{"compound": "Y5Ge3", "space_group": "P63/mcm", "system": "(10-11) surface", "method": "r²SCAN", "surface formation energy [J/m^2]": 1.4}
{"compound": "Na4Pd2O", "space_group": "I4/mmm", "system": "(118) surface", "method": "r²SCAN", "remark": "perhaps lowered by a distortion", "surface formation energy [J/m^2]": 0.5}
{"compound": "(100) η-Fe3W3N surface", "system": "terminated by half a layer of Fe2N2 over 2 Fe", "method": "r²SCAN", "surface formation energy [J/m^2]": 2.9}
{"compound": "(11-20) Pd4Y3 surface", "space_group": "R-3", "system": "terminated by Pd over Y", "method": "r²SCAN", "surface formation energy [J/m^2]": 1.3}
{"compound": "(0001) GaAg2Ca4 surface", "space_group": "R-3m", "system": "8.3-Å-thick slab", "method": "SevenNet-0 (machine-learned potential)", "surface formation energy [J/m^2]": 0.3}
{"compound": "(110) CuNi4 surface", "space_group": "I4/m", "system": "11.7-Å-thick slab", "method": "HSE06", "remark": "doubtful: it includes the strain energy of another functional's geometry", "surface formation energy [J/m^2]": 1.4}
{"compound": "(110) InCuRhCa2 surface", "space_group": "Imm2", "system": "terminated by half a layer of In over Ca", "method": "r²SCAN", "surface formation energy [J/m^2]": 1.0}
{"compound": "(01-12) Pd2Ni3 surface", "space_group": "R-3m", "system": "terminated by half a layer of Ni over Ni and Pd", "method": "r²SCAN", "surface formation energy [J/m^2]": 1.7}
{"compound": "(100) Al3Ga2O8 surface", "space_group": "C2/m", "system": "4.5-Å-thick slab", "method": "r²SCAN", "surface formation energy [J/m^2]": 1.2}
{"compound": "(110) W3Ta4Ti4 surface", "space_group": "C2/m", "system": "8.9-Å-thick slab", "method": "PET-OMat-S (machine-learned potential)", "surface formation energy [J/m^2]": 2.3}
{"compound": "(001) CuFe5Hf6 surface", "space_group": "Immm", "method": "r²SCAN", "surface formation energy [J/m^2]": 2.1}
{"compound": "TlGa31O48", "space_group": "P1", "system": "(110) surface", "method": "r²SCAN", "surface formation energy [J/m^2]": 1.4}
{"compound": "(110) NiBa2O4 surface", "space_group": "I4/mmm", "system": "terminated by half a layer of O over Ba2NiO2", "method": "r²SCAN", "surface formation energy [J/m^2]": 0.7}
{"compound": "(001) B2AsP surface", "space_group": "P-4m2", "system": "terminated by half a layer of As over B", "method": "r²SCAN", "surface formation energy [J/m^2]": 2.8}
{"compound": "(101) AgDySb2 surface", "space_group": "P4/nmm", "system": "7.9-Å-thick slab", "method": "SevenNet-0 (machine-learned potential)", "surface formation energy [J/m^2]": 0.6}
{"compound": "lithium sulfocyanate (LiSCN)", "space_group": "Pnma", "system": "(100) facet, terminated by S over C", "method": "r²SCAN", "surface formation energy [J/m^2]": 0.1}
{"compound": "(100) SrLiSb surface", "space_group": "Pnma", "method": "r²SCAN", "surface formation energy [J/m^2]": 0.7}
{"compound": "(0001) Sn2SrAs2 surface", "space_group": "R-3m", "system": "terminated by Sn over As", "method": "r2SCAN+rVV10", "surface formation energy [J/m^2]": 0.3}
{"compound": "Zr2AuSb3", "space_group": "P-4m2", "system": "(001) surface", "method": "r²SCAN", "surface formation energy [J/m^2]": 0.7}
{"compound": "(100) SnGa4Sb2Se surface", "space_group": "I-42m", "method": "r2SCAN+rVV10", "surface formation energy [J/m^2]": 0.7}
{"compound": "(10-10) 1T-lithium titanium disulfide surface", "space_group": "P-3m1", "method": "r²SCAN", "surface formation energy [J/m^2]": 0.7}
{"compound": "(10-1) FeGa2P3O12 surface", "space_group": "C2", "system": "terminated by O over O and GaPO2", "method": "r2SCAN+U", "surface formation energy [J/m^2]": 0.7}
{"compound": "(211) ordered Ta0.5Nb0.5Tc surface", "space_group": "Fm-3m", "method": "r²SCAN", "surface formation energy [J/m^2]": 3.2}
{"compound": "bismuth oxyselenide (Bi2O2Se)", "space_group": "C2/c", "system": "(100) facet, 8.3-Å-thick slab", "method": "r²SCAN", "surface formation energy [J/m^2]": 0.2}